r2SCAN meta-GGA run on BaCaHgP2 in P1, P1 order with 64% unlike pairs finished: hole effective mass (harmonic mean over directions) = 0.329 m0, energy relative to the Cmc21 ordering = 73.78 meV per atom
r2SCANh run on Li2AgAuS2 in C2/m finished: high-frequency dielectric constant ε_∞ = 5.41, lowest Γ-point optical vibrational wavenumber = 26 cm⁻¹, highest Γ-point phonon frequency including LO–TO splitting = 461 cm⁻¹
r2SCAN meta-GGA run on AuAl5S8 in F-43m, T/K = 300 finished: median free path ℓ of the phonons that carry heat = 6.8 nm, median heat-carrier speed = 2.6 km/s, median phonon lifetime (heat-carrying modes) = 2.1 ps
r2SCAN meta-GGA run on Hf2PdN in Cmcm, uniaxially strained by +2% along [100] finished: density of electronic states g(E) within roughly 0.2 eV on either side of the Fermi level = 0.585 states/eV per atom, energy relative to the unstrained structure = 4.128 meV per atom, stress along the uniaxial loading direction (positive for tension) = 4.647 GPa